Computed values

Q: What does r2SCAN meta-GGA give for NaPdHg (space group Imma)?
A: The colour parameter L* is 82, the CIELAB red-green coordinate a* is 0.00, the yellowness (b*) is 4 and the C* (CIELAB color) is 4.

Task: estimate the r2SCAN+U and HSE06 result for Ca2Co3O8 (space group P-1).
Answer: ε(0) 11.6

Q: What does Boltzmann equation in r2SCAN give for ilmenite-type MgSnO3 (space group R-3)?
A: The κph anisotropy ratio (max/min, 300 K, r2SCAN-BTE) is 1.07, the minimum over directions of the lattice thermal conductivity κl at 300 K from r2SCAN Boltzmann transport is 13.05 W m-1 K-1, the r2SCAN average phonon linewidth-to-frequency ratio at 300 K is 1.2 % and the BTE-calculated mean phonon thermal conductivity κph at 300 K using the r²SCAN functional is 13.68 W m-1 K-1.
In the lab, MgSnO3 (phase not stated) shows a thermal conductivity of 0.0761 W/(cm K) (317.3 K, bulk density 5.18 g/cm3, water absorption 0.26%).

Task: estimate the HSE06 hybrid DFT result for Li4CoSiO6 (space group C2).
Answer: calculated band-gap energy 2.78 eV